Calculated properties

compound & space group & theory & remark & result \\
\hline
AlBiCaO$_4$ & #12 & r²SCAN & - & volume of the unit cell (Z = 4) 450.1 Å³ \\
Zn$_5$MgO$_6$ & #8 & r²SCAN & - & volume of the unit cell (Z = 2) 283.2 Å³; volume per atom 11.80 Å³ \\
Nb$_5$C$_2$N$_3$ & #166 & SevenNet-l3i5 (machine-learned potential) & - & unit-cell volume (hexagonal axes, 30 atoms) 336.7 Å³ \\
Mn$_3$MgSTe$_3$ & #38 & PET-OMat-S (machine-learned potential) & not the ground state & unit-cell volume 479.4 Å³; number of atoms in the cell 16; volume per atom 29.96 Å³ \\
NbMnO$_4$ & #119 & r²SCAN & - & conventional cell volume 146.8 Å³; number of formula units Z 2; volume per atom 12.23 Å³ \\
V$_2$CAs & #194 & SCAN & - & unit cell volume (8 atoms) 93.12 Å³; volume per atom 11.64 Å³ \\
PdMnCs$_2$F$_6$ & #225 & r²SCAN & - & cell volume 651.2 Å³; number of formula units Z 4 \\
ordered Mg$_{1.5}$Zn$_{0.5}$Cu & #65 & PET-OMAD-S (machine-learned potential) & - & cell volume V (12 atoms) 187.8 Å³; volume per atom 15.65 Å³ \\
ordered Hf$_{0.5}$Zr$_{0.5}$O$_2$ & #125 & GGA-PBEsol & - & unit cell volume 129.9 Å³; number of atoms in the cell 12; volume per atom 10.82 Å³ \\
Ti$_4$PbO$_9$ & #5 & r²SCAN+rVV10 & - & unit cell volume 378.4 Å³; number of atoms in the cell 28 \\
NaCl-type barium oxide & - & HSE & - & cell volume V 169.2 Å³; number of formula units Z 4 \\
Hf$_2$Si$_2$SeS & #99 & MACE-MPA-0 (machine-learned potential) & - & conventional cell volume 104.0 Å³; number of formula units Z 1 \\